DFT results

Q: What does r²SCAN give for Fe6AlGe (R-3m, no. 166)?
A: The surface energy for the energetically favored orientation and termination is 1.09 J m⁻² and the Φ (lowest-energy face, lowest-energy termination) is 4.77 eV.